Calculated properties

compound	symmetry	system	functional	remark	result
CaCr4P4O16	P1, No. 1	-	r2SCAN+U	-	pressure derivative of the band gap -19.1 meV/GPa; theoretical band gap volume deformation potential 1.23 eV; theoretical slope of the minimum direct gap vs. ln(V/V0) 1.39 eV; volume dependence of the magnetic moment, ∂ln m/∂ln V 0.08; bulk modulus B 64.1 GPa
rhodium(111)/Sr-terminated orthorhombic perovskite-type strontium hafnate (101) interface	-	-	r2SCAN+rVV10	this method failed a lab check: a work of adhesion's change between two substrates	interfacial work of separation 1.14 J/m^2; adhesion energy Wad (capped at twice the metal's surface energy) 1.14 J/m^2; equilibrium wetting angle θeq 125 °
AlNiDy	P-62m, No. 189	-	r2SCAN	-	formation enthalpy -0.62 eV per atom
Sr4Fe3IrSi4	Pm	-	r2SCAN+rVV10	-	ωp 1.24 eV; rms electron group velocity at EF 1.91 ×10⁵ m/s; ρ0 × λ 66.8 ×10⁻¹⁶ Ω m²; smallest principal plasma frequency 0.88 eV; largest principal plasma frequency 1.53 eV; best-axis ρλ 44.9 ×10⁻¹⁶ Ω m²
Y2NiGeO6	P21/c	-	r2SCAN+U	-	average on-site plus induced spin moment μs per Ni 2 Bohr magnetons
GaTlTeS	Fmmm, No. 69	-	r2SCAN	-	net spin moment 0.00 μB/atom
MgCaSe2	R3m, No. 160	-	GLLB-SC	-	harmonic mean of the directional hole effective masses 0.523 m₀
C10H7Cu3I2N2S	C2/m, No. 12	-	r2SCAN+rVV10	-	electron effective mass m* 4.00 m₀
In6MgBr8	R-3, No. 148	-	r2SCAN+rVV10	-	zz component of the Mg electric-field-gradient tensor in its principal axis system 0.057 ×10²¹ V/m²; Mg quadrupolar asymmetry parameter ηQ 0.00; Mg quadrupolar coupling magnitude 0.275 MHz; position of the highest-frequency peak in the magnesium NQR spectrum 0.083 MHz; zz component of the In electric-field-gradient tensor in its principal axis system -4.26 ×10²¹ V/m²; In quadrupolar asymmetry parameter ηQ 0.48
Pb2ZrTiO6	R3m	W on Pb's site, site 3a at 0 0 0.5	HSE06	-	ZPL for capture of a valence-band hole (initial charge state +3) 2.34 eV; lattice relaxation energy for hole capture by the +3 charge state 1.03 eV; ⟨ħω⟩ (h⁺ capture, initial q = +3) 72 meV; lower limit on the Huang–Rhys factor for hole capture by a center of charge +3 14.2; classical nonradiative hole-trapping barrier (defect charge +3 before capture) 0.42 eV; PL peak position for radiative hole capture by the +3 charge state 1.31 eV
Nb2RhPt9	P4/mmm	-	r2SCAN	-	DOS at the Fermi level (SOC included) 0.63 per eV per atom; E_coh (SOC) 5.81 eV per atom
BiZn2O6P	Pnma, No. 62	migration of the zinc interstitial, ion charge: 2, path: the easiest that leads in all three directions	r2SCAN on a learned potential's paths	-	Em (3D) 0.68 eV
CoIn	P6/mmm	-	r2SCAN	-	L* 79; CIELAB a* -3; CIELAB b* (+ yellow, − blue) 3; CIELAB chroma C* 4
Cmc21 Mg2PN3(100) on Pnma LaGaO3(110)	-	-	r2SCAN+rVV10 with HSE06 band edges	-	valence band offset of Mg2PN3 with respect to LaGaO3 2.81 eV; conduction band offset of Mg2PN3 with respect to LaGaO3 2.45 eV
GaIrMg	I2_12_12_1, No. 24	-	r2SCAN	-	DOS at the Fermi level (SOC included) 0.24 per eV per atom
Tl5Sr3	Cmcm, No. 63	-	r2SCAN	-	reflectance at 450 nm 62 %; reflectance at 550 nm 65 %; reflectance at 633 nm 69 %; reflectance at 650 nm 69 %